orthorhombic BaGa4O7 (Pmn2_1), point defect N_O, 4b site (0.23, 0.85, 0.36); r²SCAN with HSE06 band edges; free-to-bound emission linewidth at 300 K (electron capture in charge state 0): 0.70 eV
orthorhombic Ti3W2O12 (Pbcn); HSE; calculated minimum direct band gap: 3.85 eV; calculated E_gap with SO coupling: 3.72 eV; calculated lowest direct energy gap with spin–orbit effects: 3.84 eV